First-principles data

Q: What does DFT (LDA) give for wurtzite-derived BeCN₂?
A: The TD-DFT reflectivity R at λ = 58.4 nm is 31.2 %, the TD-DFT reflectivity R at λ = 30.4 nm is 3.01 %, the TDDFT absorption depth at 58.4 nm is 4.5 nm and the TDDFT absorption depth at 30.4 nm is 17.5 nm.